Computed values

Compound  Space group  Case  Functional  Remark  Result  experiment
SmRu$_2$Ge$_2$  I4/mmm  -  r²SCAN  -  magnitude of e²qQ/h at the Ge site 36.0 MHz; highest NQR transition frequency for Ge 6.00 MHz  -
rock salt strontium polonide  -  (001) facet, 10.1 Å thick  r²SCAN  -  surface electron affinity χ 2.3 eV  -
monoclinic gallium(III) sulfide  -  gallium-site tin (Sn$_\text{Ga}$), 4a position with (x, y, z) = (0, 0.07, 0)  r2SCAN with HSE06 band edges  -  ZPL for capture of a valence-band hole (initial charge state 0) 1.75 eV; relaxation energy for hole capture in charge state 0 0.72 eV; mean phonon energy ħω for hole capture at q = 0 29 meV; lower limit of the Huang-Rhys parameter for hole capture at q = 0 24.5; classical NMP hole-capture barrier (initial charge state 0) 0.37 eV; luminescence band maximum for radiative capture of a hole by the defect with charge 0 1.03 eV  -
Mg14InBi  P-6m2  Li substituting for Mg (next to 1 Bi, 1 In and 10 Mg), 1 in 42  GGA-PBEsol  -  substitution energy E$_{sub}$ -0.3 eV  -
B$_2$AlInPAs$_3$  Cm  -  SevenNet-0 (machine-learned potential)  -  E$_{form}$ 0.0 eV per atom  -
La$_5$Tl$_3$  P4/ncc  -  r²SCAN  -  maximum on-site magnetic moment 0.11 μB; saturation magnetisation μ_0M_s 0.01 T; magnitude of the spin polarisation of the Fermi-level density of states 18 %  -
Rb2NaMnF6  I4/mmm  -  r2SCAN+U  -  one-dimensional rms displacement of Rb atoms at 0 K 0.049 Å; one-dimensional rms displacement of Na atoms at 0 K 0.061 Å; one-dimensional rms displacement of Mn atoms at 0 K 0.041 Å; one-dimensional rms displacement of F atoms at 0 K 0.069 Å  -
SrSiAs$_2$O$_8$  C2/m  -  GGA-PBEsol  without LO-TO splitting  highest-frequency Γ mode without LO–TO splitting 931 1/cm  -
BaMg$_2$Pt$_3$  P6/mmm  -  r²SCAN  -  asymmetry parameter of the electric field gradient at Ba 0.00; Mg-site V$_{zz}$ -2.54 ×10²¹ V/m²; asymmetry parameter of the electric field gradient at Mg 0.00  -
Y$_2$SnF$_8$  C2/m  valence-band holes  HSE06 + SOC  -  Seebeck coefficient at 600 K and a carrier concentration of 1e+18 cm⁻³ 720 μV/K; Seebeck coefficient at 600 K and a carrier concentration of 1e+19 cm⁻³ 522 μV/K; Seebeck coefficient at 600 K and a carrier concentration of 1e+20 cm⁻³ 324 μV/K; Seebeck coefficient at 600 K and a carrier concentration of 1e+21 cm⁻³ 130 μV/K  -
GeO2  I-4m2  -  r2SCAN+D3(BJ)  -  theoretical direct gap E$_g$,dir 4.529 eV  GeO2 (rutile, P42/mnm): band gap 4.68 eV
ordered Hf$_{0.25}$Zr$_{0.75}$O$_2$  P1  oxygen-site nitrogen (N$_\text{O}$), 1a site (0.34, 0.36, 0.4), most favorable growth conditions for the defect  r2SCAN with HSE06 band edges  further charges may be stable  E$_{form}$ at the VBM (q = +3) -2.73 eV; E$_{form}$ at the VBM (q = +2) -1.26 eV; E$_{form}$ at the VBM (q = 0) 2.05 eV; E$_{form}$ at the VBM (q = -1) 4.22 eV  -
ZrAuZn  P$\bar{6}$m2  -  r²SCAN  -  imaginary part of the interband dielectric function at 0.5 eV 55; imaginary part of the interband dielectric function at 0.75 eV 42; imaginary part of the interband dielectric function at 1 eV 26; imaginary part of the interband dielectric function at 1.25 eV 25; imaginary part of the interband dielectric function at 1.5 eV 21; imaginary part of the interband dielectric function at 2 eV 21  -
Ca2AgSn2  C2/m  -  r²SCAN  -  imaginary part of the interband dielectric function at 3 eV 13; imaginary part of the interband dielectric function at 5 eV 5.6  -
Mg$_3$Ag$_4$Ga$_4$  C2/m  -  r²SCAN  -  volume 18 Å^3/atom  -
IrSbXeF$_{12}$  Cc  -  r2SCAN+rVV10 shifted to the HSE06 gap  -  principal refractive index at 589 nm (axis close to the bc-plane normal) 1.60; 589 nm refractive index for polarization 7° off the c-axis 1.68; refractive index along the b axis at 589 nm 1.77  -